Calculated properties

Task: estimate the r²SCAN+U result for monoclinic BaZnMoF7 [P2_1/c].
Answer: heat of formation -3.19 eV/atom

Q: What does hybrid DFT (HSE06) give for orthorhombic Ca4MgS5 [Immm]?
A: The calculated lowest direct bandgap is 3.78 eV and the calculated SOC-corrected band gap is 3.51 eV.

Task: estimate the DFT (r2SCAN) result for monoclinic Na2NiRh2Se6 [C2/m].
Answer: energy above the convex hull 20 meV per atom, E_coh per atom 3.68 eV/atom and crystal density 5.48 g/cm³

Q: What does r²SCAN+rVV10 give for monoclinic TlPaI6 [C2/m]?
A: The electric field gradient (EFG) Vzz at thallium nuclei is -6.34 ×10²¹ V/m², the EFG asymmetry parameter η at the Tl site is 0.85, the electric field gradient (EFG) Vzz at protactinium nuclei is 1.39 ×10²¹ V/m² and the EFG asymmetry parameter η at the Pa site is 0.14.

Q: What does DFT (r2SCAN) give for CrPd8Pt2 [C2/m]?
A: The intraband plasma frequency is 4.41 eV, the r.m.s. Fermi speed is 2.79 ×10⁵ m/s, the interconnect figure of merit ρλ is 8.88 ×10⁻¹⁶ Ω m², the min. plasma freq. is 4.29 eV, the maximum plasma frequency is 4.59 eV and the resistivity × MFP along the best axis is 8.38 ×10⁻¹⁶ Ω m².

Task: estimate the r²SCAN shifted to the HSE06 gap with spin–orbit coupling result for rhombohedral Ca2AuO2Cl [R-3m].
Answer: no(589 nm) 2.12 and refractive index n in the crystallographic c direction at λ = 589 nm 2.02

Task: estimate the DFT (r2SCAN) result for orthorhombic Ta5Sb [Cmmm].
Answer: real part of the dielectric function at 633 nm -1.4 and dielectric loss factor ε″ at 633 nm wavelength 26

Task: estimate the r²SCAN+rVV10 result for melt-quenched amorphous La0.31Ge0.27Ti0.27Ta0.15Ox (remark: a learned potential made the glass; this method failed its lab check; its conductivities tend to be low).
Answer: 100 K thermal conductivity by the Allen-Feldman (AF) method 0.368 W/mK, 150 K thermal conductivity by the Allen-Feldman (AF) method 0.499 W/mK, 200 K thermal conductivity by the Allen-Feldman (AF) method 0.594 W/mK, 250 K thermal conductivity by the Allen-Feldman (AF) method 0.661 W/mK, 400 K thermal conductivity by the Allen-Feldman (AF) method 0.773 W/mK and 500 K thermal conductivity by the Allen-Feldman (AF) method 0.809 W/mK

Q: What does r²SCAN+rVV10 give for monoclinic BaSnTe2 [P2_1/c]?
A: The phonon free energy at 50 K is 14 meV per atom, the phonon free energy at 100 K is 4 meV per atom, the phonon free energy at 200 K is -31 meV per atom, the phonon free energy at 298 K is -77 meV per atom, the phonon free energy at 600 K is -265 meV per atom and the phonon free energy at 1000 K is -574 meV per atom.

Q: What does PBEsol+DMFT give for tetragonal Cs4CrTe4 (110) [I-42m] (5.3 Å film)?
A: The largest screened d-shell local moment in the paramagnetic phase is 2.702 μ_B and the largest instantaneous d-shell moment m_inst is 3.073 μ_B.

Q: What does r²SCAN+U give for triclinic ZnV3O7 [P-1]?
A: The specific heat at constant volume at 298 K is 0.615 J/(g K).

Q: What does DFT-PBEsol give for W4Ni [I4/m] (-2% biaxial strain in the (001) plane)?
A: The atomic volume is 14.6 Å^3/atom.

Task: estimate the DFT (r2SCAN) result for hexagonal ScWB4 [P6/mmm].
Answer: heat of formation -0.63 eV/atom

Task: estimate the DFT (r2SCAN) result for tetragonal Ti2MoSi2 [P4/mbm].
Answer: reflectance dip wavelength 660 nm and reflectivity at the bottom of the spectral dip 50 %

Task: estimate the r²SCAN+rVV10 result for trigonal ordered K0.5Li0.5AlI4 [P-3].
Answer: electric field gradient (EFG) Vzz at potassium nuclei -0.018 ×10²¹ V/m², EFG asymmetry parameter η at the K site 0.00, magnitude of the K quadrupole coupling constant 0.026 MHz, highest-frequency K NQR line 0.013 MHz, electric field gradient (EFG) Vzz at lithium nuclei 0.00 ×10²¹ V/m² and electric field gradient (EFG) Vzz at aluminum nuclei -0.184 ×10²¹ V/m²

Task: estimate the WC result for monoclinic Pb3Sn2HgTe6 [C2/m].
Answer: DOS near EF (about ±0.4 eV) 0.278 states/eV per atom